[r2SCAN+U] TiFeLaSrO6 (space group F-43m): Ti NQR frequency ν_NQR (highest line) = 0.053 MHz, electric field gradient Vzz at O = -2.57 ×10²¹ V/m², EFG asymmetry (O) = 0.32, absolute value of eQV_zz/h at the oxygen nucleus = 1.59 MHz, O NQR frequency ν_NQR (highest line) = 0.468 MHz